Calculated properties

| Compound | Space group | Functional | ΔEf [eV/atom] |
|---|---|---|---|
| orthorhombic Fe2Al5Ge3 | No. 36 | r2SCAN | 0.01 |
| C6H8N3O5Re | P-1 | LDA | -0.80 |